Within r²SCAN, orthorhombic YSc2Ni4Si4 [Immm] (remark: metallic, and in good metals electrons carry most of the heat) is found to have a B/G of 1.44, a longitudinal wave speed cL of 7.17 km/s, a transverse sound velocity of 4.30 km/s, a mean sound speed of 4.76 km/s, a θD of 580 K and a minimum lattice contribution to the thermal conductivity of 1.5 W/(m K).
Within r²SCAN, cubic Ba2Sr6RhIr [Fm-3m] is found to have an on-site magnetic moment m_Ba of 0.24 Bohr magnetons, an on-site magnetic moment m_Rh of 0.21 Bohr magnetons and an on-site magnetic moment m_Ir of 0.14 Bohr magnetons.
orthorhombic Ca2MnGa3 [Cmcm] was studied in r²SCAN, where its ωp equals 2.83 eV, its root mean square (RMS) electron velocity on the Fermi surface equals 4.62 ×10⁵ m/s, its product of resistivity and mean free path equals 29.6 ×10⁻¹⁶ Ω m², its smallest intraband plasma frequency equals 1.13 eV, its maximum plasma frequency equals 3.74 eV and its ρ0λ along the best axis equals 18.2 ×10⁻¹⁶ Ω m².
Within GGA-PBEsol, MnIr2Co [P4/mmm] is found to have a net spin moment of 0.48 μ_B/atom.